{"compound": "LiCuFeNbO₅", "space_group": "C2", "method": "DFT (r2SCAN)", "cell volume V (Z = 8) [Å³]": 840.2}
{"compound": "Al₃Ti₅N₉H₂", "space_group": "R3m", "method": "DFT (r2SCAN)", "unit cell volume (hexagonal axes, 57 atoms) [Å³]": 609.3}
{"compound": "TaNb11Si11B", "space_group": "Amm2", "method": "DFT-PBEsol", "volume of the conventional unit cell (48 atoms) [Å³]": 710.4, "volume per atom [Å³]": 14.80}
{"compound": "β-cristobalite SiO2", "space_group": "I-42d", "method": "DFT-PBEsol", "conventional cell volume (Z = 4) [Å³]": 181.6}
{"compound": "Ni3IrB2", "space_group": "C2/m", "method": "DFT (r2SCAN)", "unit-cell volume [Å³]": 241.9, "number of formula units Z": 4}
{"compound": "InGa₂As₃", "space_group": "P3m1", "method": "DFT (LDA)", "cell volume (Z = 1) [Å³]": 143.6}
{"compound": "tetragonal SrCuO₂", "method": "r2SCAN+D3(BJ)", "volume of the unit cell [Å³]": 51.91, "number of atoms in the cell": 4}
{"compound": "TaMoN₂", "space_group": "P-6m2", "method": "DFT-PBEsol", "cell volume V (4 atoms) [Å³]": 41.13, "volume per atom [Å³]": 10.28}
{"compound": "PrTb₂ScFe₈Si₄C₄", "space_group": "C2/c", "method": "DFT (r2SCAN)", "cell volume (Z = 4) [Å³]": 1094, "volume per atom [Å³]": 13.68}
{"compound": "CaAuMgSi₂", "space_group": "I-4m2", "method": "rev-vdW-DF2", "cell volume V (10 atoms) [Å³]": 192.9}
{"compound": "NbI₅", "space_group": "P-1", "method": "BEEF-vdW", "unit cell volume [Å³]": 559.7, "number of formula units Z": 2}
{"compound": "YBiMn₂O₇", "space_group": "Imma", "method": "PBE+U", "conventional cell volume (44 atoms) [Å³]": 523.6}
{"compound": "MgCd₄S₅", "space_group": "R3m", "method": "vdW-DF2", "volume of the conventional unit cell (hexagonal axes) [Å³]": 811.9, "number of atoms in the cell": 30}
{"compound": "La₂PdCu", "space_group": "P4/mmm", "method": "DFT-PBEsol", "cell volume [Å³]": 93.37, "number of formula units Z": 1, "volume per atom [Å³]": 23.34}
{"compound": "In₂GaAs₃", "space_group": "P3m1", "method": "DFT (LDA)", "unit-cell volume [Å³]": 155.0, "number of formula units Z": 1}
{"compound": "Sc₂SnO₅", "space_group": "P2₁/c", "method": "r2SCAN+rVV10", "volume of the unit cell [Å³]": 371.5, "number of formula units Z": 4}
{"compound": "NaZr₄S₈", "space_group": "F-43m", "method": "DFT-PBE", "unit cell volume [Å³]": 1252, "number of atoms in the cell": 52}
{"compound": "TaNbBi₂", "space_group": "Cm", "method": "PET-OMAD-S (machine-learned potential)", "volume of the conventional unit cell [Å³]": 358.6, "number of formula units Z": 4}
{"compound": "Sr₄RhVO₈", "space_group": "P4/mmm", "method": "PBE+U", "unit cell volume (14 atoms) [Å³]": 194.7}
{"compound": "LuPd₂Cu₂", "space_group": "Cmmm", "method": "DFT-PBEsol", "volume of the conventional unit cell (20 atoms) [Å³]": 296.2}
{"compound": "Fe", "space_group": "Fm-3m", "method": "PET-OMAD-S (machine-learned potential)", "unit cell volume [Å³]": 39.43, "number of atoms in the cell": 4}
{"compound": "Hf2VTiO8", "space_group": "C222", "method": "DFT-PBEsol", "unit cell volume [Å³]": 298.7, "number of atoms in the cell": 24, "volume per atom [Å³]": 12.44}
{"compound": "LiBaBiS3", "space_group": "P21/m", "method": "r2SCAN+rVV10", "unit cell volume [Å³]": 304.8, "number of atoms in the cell": 12}
{"compound": "O3-NaRhO₂", "method": "revPBE", "volume of the conventional unit cell (hexagonal axes) [Å³]": 138.1, "number of formula units Z": 3}